Crystal	Space group	Functional	Result
Ti8MoWRh6	I4/mmm, #139	DFT (r2SCAN)	cell volume V (32 atoms) 481.2 Å³; volume per atom 15.04 Å³
YPd2Al3	P6/mmm	MACE-MPA-0 (machine-learned potential)	conventional cell volume 106.7 Å³; number of atoms in the cell 6
AcPd2Cd2	I4/mmm, #139	DFT (r2SCAN)	volume of the unit cell (10 atoms) 229.4 Å³
Ca8Y7Bi8AlSe32	Cm, #8	DFT (r2SCAN)	volume of the conventional unit cell (112 atoms) 3221 Å³
delafossite AgAlO2	R-3m	DFT-PBEsol	unit cell volume (hexagonal axes) 131.5 Å³; number of formula units Z 3
SrCu2O3	Cmmm, #65	DFT (r2SCAN)	cell volume 158.2 Å³; number of atoms in the cell 12; volume per atom 13.19 Å³
CdTaNi2	P4/mmm, #123	DFT (r2SCAN)	unit-cell volume (4 atoms) 59.50 Å³
Ag2ZnSiO4	C2/m, #12	GAM	unit-cell volume (Z = 2) 196.0 Å³
In2GaAlSb4	Pm	PET-OMAD-S (machine-learned potential)	cell volume (8 atoms) 252.4 Å³
KB3S5	P1, #1	AM05	unit-cell volume (Z = 1) 187.1 Å³; volume per atom 20.78 Å³
Cu3Ti2Ta2O12	Pn-3, #201	r2SCANh	cell volume V 407.4 Å³; number of formula units Z 2; volume per atom 10.72 Å³
Zn4Ga7O4N7HF	Pmn21, #31	HSE06+D3	cell volume V (Z = 2) 534.2 Å³
NiNbF8	P21212, #18	r2SCAN+U+rVV10	unit cell volume (Z = 2) 234.8 Å³
AlB2N2P	P3m1, #156	DFT-PBEsol	cell volume V (Z = 1) 57.01 Å³; volume per atom 9.502 Å³
Ba3Y2S6	I4/mmm	r2SCAN+D3(BJ)	conventional cell volume 660.7 Å³; number of atoms in the cell 22
LuCoAl	R-3m, #166	DFT (r2SCAN)	unit cell volume (hexagonal axes, 54 atoms) 907.2 Å³
Ba2FeH6	Fm-3m	DFT-PBE	volume of the conventional unit cell 489.2 Å³; number of atoms in the cell 36
Nb8CuNi3Ag12	R-3m, #166	PET-OMat-S (machine-learned potential)	unit cell volume (hexagonal axes, Z = 3) 1222 Å³
CsLi4Cl5	Amm2, #38	DFT (r2SCAN)	cell volume V 468.4 Å³; number of atoms in the cell 20
HfTa3Ga2	Fmm2	DFT (r2SCAN)	unit-cell volume 415.2 Å³; number of formula units Z 4
Li3Cd4SbTe8	P-4, #81	r2SCAN+rVV10	unit cell volume (Z = 1) 528.8 Å³
InGa2NAs2	P3m1	PET-OMAD-S (machine-learned potential)	unit cell volume (6 atoms) 121.9 Å³; volume per atom 20.32 Å³
YB	Cmcm, #63	DFT (r2SCAN)	unit cell volume 147.8 Å³; number of atoms in the cell 8
Ta4Co8CuAl3	Pm-3m, #221	DFT (r2SCAN)	conventional cell volume 206.4 Å³; number of atoms in the cell 16
Au3Ag2Sn	R32, #155	DFT (r2SCAN)	conventional cell volume (hexagonal axes, Z = 3) 329.0 Å³; volume per atom 18.28 Å³
GaAlBP3	Imm2	MACE-MPA-0 (machine-learned potential)	unit cell volume (12 atoms) 209.9 Å³; volume per atom 17.49 Å³
Ga7P6Sb	R3m	GFN1-xTB (tight binding)	conventional cell volume (hexagonal axes, Z = 3) 980.6 Å³; volume per atom 23.35 Å³
Ta3NbMo2	P4/mmm, #123	MS-PBEl	cell volume 101.4 Å³; number of atoms in the cell 6
Gd2CuPtAl8Ge4	C2/m, #12	MACE-MPA-0 (machine-learned potential)	cell volume V 624.3 Å³; number of atoms in the cell 32; volume per atom 19.51 Å³
ZnGeAs2	P-4m2, #115	hybrid DFT (HSE06)	cell volume V (Z = 1) 90.96 Å³; volume per atom 22.74 Å³
Dy3Hg4Cd	R-3m	r2SCAN+rVV10	cell volume (hexagonal axes) 565.9 Å³; number of formula units Z 3
Ta4Pt5Zn	P4/mmm, #123	PET-OMat-S (machine-learned potential)	volume of the unit cell 160.8 Å³; number of formula units Z 1